AlPSb (Sb fraction 0.5625)/GaAs heterojunction on a (001) GaAs substrate / HSE06 with spin–orbit coupling / theoretical first layer's gap: 1.027 eV / theoretical second layer's gap: 1.304 eV